La2NiSi (R3m) by PBEsol+DMFT -> electronic heat capacity coefficient γ 7.528 mJ/(mol K²)
GdPdAl (P-62m) by PBEsol+DMFT -> electronic heat capacity coefficient γ 5.133 mJ/(mol K²)